We ran r²SCAN+rVV10 on I2Pb3Se3Sn (P3m1) and found that its volume of the conventional unit cell (9 atoms) is 292.9 Å³ and its volume per atom is 32.54 Å³.

When AtKO8S2 (C2/m) is calculated with r²SCAN, the cell volume V is 398.6 Å³, the number of formula units Z is 2 and the volume per atom is 16.61 Å³.